Calculated properties

When RbLiIn2I8 (rubidium lithium indium iodide) (P-3) is calculated with r2SCAN+rVV10, the field gradient's asymmetry (In) is 0.00, the quadrupole coupling size (In) is 6.37 MHz and the highest NQR line (In) is 1.06 MHz.
When La2IrCl (R-3m) is calculated with r2SCAN+rVV10, the field gradient's asymmetry (La) is 0.00, the field gradient Vzz (Cl) is -0.19 ×10²¹ V/m² and the field gradient's asymmetry (Cl) is 0.00.
When the Sc-Rh-In-Ga compound Sc4Rh2InGa (R-3m) is calculated with r²SCAN, the field gradient's asymmetry (Ga) is 0.00, the quadrupole coupling size (Ga) is 1.99 MHz and the highest NQR line (Ga) is 0.995 MHz.
We ran r2SCAN+rVV10 on tetradymite (Bi2Te2S) (R-3m) and found that its field gradient's asymmetry (Bi) is 0.00.
When the Ba-Sr-Ca compound BaSr4Ca5 (P4/mmm) is calculated with r²SCAN, the field gradient's asymmetry (Ba) is 0.00.
When the Ta-Nb-Pt compound Ta4Nb4Pt (I4/mmm) is calculated with r²SCAN, the field gradient's asymmetry (Ta) is 0.10, the field gradient Vzz (Nb) is 5.17 ×10²¹ V/m² and the field gradient's asymmetry (Nb) is 0.11.
We ran r²SCAN on the 155Gd Mössbauer effect in CeFeSi-type GdTiGe and found that its field gradient's asymmetry (Gd) is 0.00.
When Ba2RhAuGe (P4/nmm) is calculated with r²SCAN, the field gradient's asymmetry (Rh) is 0.00, the field gradient Vzz (Ge) is -1.02 ×10²¹ V/m², the field gradient's asymmetry (Ge) is 0.00, the quadrupole coupling size (Ge) is 4.86 MHz and the highest NQR line (Ge) is 0.809 MHz.
When the Ag-Au-Zn compound Ag2Au3Zn7 (P2/m) is calculated with r²SCAN, the field gradient's asymmetry (Ag) is 0.99.
We ran r²SCAN on the Ta-Ni-Au compound Ta2Ni9Au (P4/mmm) and found that its field gradient's asymmetry (Ta) is 0.00.
When the Hf-Pt-Cu compound HfPtCu (I4mm) is calculated with r²SCAN, the field gradient's asymmetry (Hf) is 0.00, the field gradient Vzz (Cu) is -1.96 ×10²¹ V/m² and the field gradient's asymmetry (Cu) is 0.00.
We ran r²SCAN on the Sr-Au-Zn compound Sr8Au2Zn (C2/m) and found that its field gradient's asymmetry (Zn) is 0.56.